compound & symmetry & system & method & remark & result \\
\hline
Zr2SnGeO8 & Cmmm & - & PET-OMAD-S (machine-learned potential) & - & softest optical mode frequency at q = 0 (negative if unstable) 82.08 cm⁻¹; linear CTE α_avg (300 K) 4.319 10⁻⁶/K; heat-capacity-weighted average of the mode Grüneisen parameters at 300 K 0.949; constant-pressure heat capacity at 300 K 229.6 J/(mol K); entropy at 298.15 K 216.7 J/(mol K) \\
Y2Ni2Te & P-6m2 & - & DFT (r2SCAN) & - & distance to the convex hull 15 meV atom⁻¹; cohesive energy per atom 4.82 eV atom⁻¹; DOS(EF) 0.94 per eV per atom; Sommerfeld parameter γ from the bare DOS at EF 11.05 mJ/(mol K²); theoretical density 6.33 g/cm3; formation energy with SOC -0.852 eV atom⁻¹ \\
Zn3Al2SeS5 & R3 & - & DFT (r2SCAN) & - & vibrational entropy S_vib at T = 50 K 31 J/(mol K); vibrational entropy S_vib at T = 100 K 96 J/(mol K); vibrational entropy S_vib at T = 200 K 217 J/(mol K); vibrational entropy S_vib at T = 298 K 307 J/(mol K); vibrational entropy S_vib at T = 600 K 486 J/(mol K); vibrational entropy S_vib at T = 1000 K 624 J/(mol K) \\
HfMn2AsP & P4/mmm & (1,1) superlattice & PBEsol+DMFT & - & electronic heat capacity coefficient 12.355 mJ/(mol K²) \\
Au3InBi2 & Cmcm & - & r2SCAN+rVV10 & - & distance to the convex hull 3 meV atom⁻¹; cohesive energy per atom 3.29 eV atom⁻¹; DOS(EF) 0.33 per eV per atom; Sommerfeld parameter γ from the bare DOS at EF 4.68 mJ/(mol K²); theoretical density 12.85 g/cm3; formation energy with SOC -0.072 eV atom⁻¹ \\
VGe2 & P6222 & - & PBEsol+DMFT & - & electronic heat capacity coefficient 8.193 mJ/(mol K²) \\
Au8Zn2Al & C2/m & - & DFT (r2SCAN) & - & distance to the convex hull 15 meV atom⁻¹; cohesive energy per atom 3.27 eV atom⁻¹; DOS(EF) 0.27 per eV per atom; Sommerfeld parameter γ from the bare DOS at EF 7.2 mJ/(mol K²); theoretical density 15.46 g/cm3; formation energy with SOC -0.190 eV atom⁻¹ \\
InSbTe3 & R3m & element: Sb & PBEsol, harmonic, at constant volume & - & harmonic lattice specific heat at 298 K computed with the PBEsol functional 122.5 J/(mol K) \\
VWFe2(110) slab & P4/mmm & 3.9 Å slab & PBEsol+DMFT & - & electronic heat capacity coefficient 18.288 mJ/(mol K²) \\
Sc2Co3Al & - & slab model of the (10-10) surface, ~9 Å thick, indexed on the ordered crystal's axes & PBEsol+DMFT & - & electronic heat capacity coefficient 23.478 mJ/(mol K²) \\
CsSiH3 & P21/m & - & DFT (r2SCAN) & doubtful & linear CTE α_avg (300 K) 53.65 10⁻⁶/K; heat-capacity-weighted average of the mode Grüneisen parameters at 300 K 1.447; constant-pressure heat capacity at 300 K 80.25 J/(mol K); entropy at 298.15 K 121.50 J/(mol K) \\
Rb3Cu2FeCl9 & P-3m1 & - & r2SCAN+U & - & DOS(EF) 0.14 per eV per atom; Sommerfeld parameter γ from the bare DOS at EF 5.0 mJ/(mol K²); theoretical density 3.53 g/cm3 \\
Ag2Cr2O7 & C2/m & - & DFT (r2SCAN) & - & CV at 50 K 70 J/(mol K); CV at 100 K 121 J/(mol K); CV at 200 K 178 J/(mol K); CV at 298 K 209 J/(mol K); CV at 600 K 250 J/(mol K); CV at 1000 K 265 J/(mol K) \\
BaNi3S3 & P63/m & - & DFT (r2SCAN) & - & distance to the convex hull 72 meV atom⁻¹; cohesive energy per atom 4.48 eV atom⁻¹; DOS(EF) 0.35 per eV per atom; Sommerfeld parameter γ from the bare DOS at EF 5.81 mJ/(mol K²); theoretical density 5.39 g/cm3 \\
Zr4O & Pm-3m & - & DFT (r2SCAN) & - & distance to the convex hull 35 meV atom⁻¹; cohesive energy per atom 6.30 eV atom⁻¹; DOS(EF) 0.66 per eV per atom; Sommerfeld parameter γ from the bare DOS at EF 7.80 mJ/(mol K²); theoretical density 6.72 g/cm3 \\
amorphous W76Al24 & - & - & DFT (r2SCAN) & a learned potential made the glass; some cells are partly ordered & S_vib(300 K) 4.10 k_B per atom; E_ZPE 32.6 meV atom⁻¹ \\